Computed values

Q: What does PET-OMAD-S (machine-learned potential) give for Ti2RuCu (space group P4mm)?
A: The cell volume (Z = 1) is 56.18 Å³.

Q: What does DFT (r2SCAN) give for Mn2As (space group P4/nmm)?
A: The cell volume V (6 atoms) is 94.03 Å³ and the volume per atom is 15.67 Å³.